First-principles data

* H$_2$O$_3$V (C2/c), in the ferromagnetic phase: r2SCAN+D3(BJ) lattice parameter a 10.43 angstrom, lattice parameter c 6.012 angstrom, mass density 3.386 g/cc, conventional unit cell angle β 124.3 deg [observed: H2O3V (duttonite, C2/c): density 3.24 g/cm³ (calculated from X-ray cell)]
* Al$_2$BiSbSc$_2$ (I4mm): r2SCAN meta-GGA frequency of the lowest Γ-point optical mode (negative values denote imaginary frequencies) 68.39 cm⁻¹
* AsFMg$_2$O$_4$ (Cc): r2SCAN meta-GGA (remark: signs depend on the cell's orientation) electro-optical coefficient r11 -0.58 pm/V, electro-optical coefficient r33 -0.28 pm/V, electro-optical coefficient r23 -0.26 pm/V, electro-optical coefficient r21 -0.24 pm/V, electro-optical coefficient r13 -0.22 pm/V, electro-optical coefficient r31 -0.17 pm/V
* Ag$_2$CdSSe$_3$Si (Cm), Co-on-Cd substitution (CoCd): r2SCAN+rVV10 with HSE06 band edges (remark: further charges may be stable) unpaired electron number in the q = 0 state 3, unpaired electron number in the q = -1 state 2
* zinc blende InP, evaluated at temperature T = 300 K: r2SCAN+rVV10 third-order anharmonic force in classically sampled thermal configurations as a percent of the harmonic force 18, Γ$_{4ph}$ as a percentage of Γ$_{total}$ for heat-carrying phonons 33, 100 × κ$_C$/(κ$_P$ + κ$_C$) 0.00
* Mn$_6$N (C2/m): r2SCAN meta-GGA cell volume per atom 13.2 Å³ per atom
* FeCoPI (Pmm2), sheet, 3 layers: DFT (PBEsol) calculated energy band gap 0.00 eV
* Na3Sr3Sb2P (P-62m): r2SCAN+rVV10 antimony 5s occupation number per atom 1.8, VBM-referenced center of mass of the occupied Sb 5s partial DOS -8.02 eV, antimony 5p occupation number per atom 4.9, VBM-referenced center of mass of the occupied Sb 5p partial DOS -1.11 eV, phosphorus 3p occupation number per atom 4.8, VBM-referenced center of mass of the occupied P 3p partial DOS -1.19 eV
* β-INZr: r2SCAN+rVV10 in-plane electron effective mass m*$_{ab}$ 0.56 m0, electron m* (∥ c) 28 m0
* Ag$_3$NO$_3$Se (R3c), p-type carriers: HSE06+SOC (S²σ/τ)_max at room temperature 19 ×10¹⁰ W/(m K² s), (S²σ/τ)_max at T = 600 K 27 ×10¹⁰ W/(m K² s), (S²σ/τ)_max at T = 900 K 29 ×10¹⁰ W/(m K² s)
* Ta4VFe3 (Pmmm): r2SCAN meta-GGA density of states at the Fermi energy 0.84 per eV per atom
* AlMoNbTi (P4mm), strained +5.4% in shear between [001] and [110]: DFT (PBEsol) mean density of states in a window of roughly ±0.2 eV centred on E$_F$ 0.484 states/eV per atom, mean Fermi speed 2.921 10⁵ m/s, strain energy per atom 11.45 meV/atom, tangential stress 4.204 GPa
* LaCoTcO6 (P312): r2SCAN+U formation energy relative to the convex hull 79 meV/atom, mass density 5.74 g/cc
* K$_4$P$_2$S$_6$·4H$_2$O (P2$_1$/c): r2SCAN meta-GGA electron effective mass for density of states calculations 1.5 m0, effective conduction band density of states (300 K) 4.5e+19 cm⁻³, energy separation between the two lowest conduction bands 0.02 eV, effective mass of a hole (m*$_h$) 4.5 m0, density-of-states mass m$_d$* for holes 6.5 m0, N$_V$ (300 K) 4.2e+20 cm⁻³
* sillenite Bi$_{12}$GeO$_{20}$: r2SCANh magnetic moment per atom 0.00 Bohr magnetons per atom
* GeLa$_2$Ni$_2$P (P$\bar{6}$m2): r2SCAN meta-GGA absorption cross section per unit volume of a small sphere in water from 400 to 700 nm 20 μm²/μm³, absorption cross section per unit volume of a small sphere in water from 700 to 1350 nm 8.2 μm²/μm³